Computed values

Formula & Space group & Case & Method & Remark & Result \\
\hline
Mo (110)/B-type pentoxide-structured Nb$_{2}$O$_{5}$ (100) stack & - & - & r2SCAN+rVV10 with HSE06 band edges & - & n-SBH 0.463 eV \\
Ti$_{2}$MoGa$_{3}$ & Cmmm & - & r2SCAN & metallic, and in good metals electrons carry most of the heat & B/G 1.89; longitudinal elastic wave velocity (v$_{l}$) 5.87 km/s; transverse acoustic velocity 3.27 km/s; average acoustic velocity 3.64 km/s; T$_{Debye}$ 436 K; κ$_{min}$ 1.1 W/m-K \\
C$_{12}$H$_{9}$NO$_{4}$ & P$\bar{1}$ & - & r2SCAN+rVV10 & - & conduction-band density-of-states effective mass 9.8 m_e; effective density of states at the conduction band edge at 300 K 7.7e+20 cm^-3; splitting between the lowest and second-lowest conduction bands 0.16 eV; hole eff. mass 24 m_e; valence-band density-of-states effective mass 16 m_e; N$_{v}$ at 300 K 1.6e+21 cm^-3 \\
RuPd & P4/nmm & 99Ru Mössbauer spectrum & r2SCAN & - & Ru Mössbauer shift δ (w.r.t. Ru metal) -0.02 mm/s; eQV_zz(Ru) 0.06 mm/s; V$_{zz}$(Ru) 0.78 ×10²¹ V/m²; η$_{Q}$(Ru) 0.00 \\